1. trigonal CoAu2NiIn (space group P3m1, no. 156): PBEsol+DMFT electronic specific heat coefficient 66.35 mJ/(mol K²)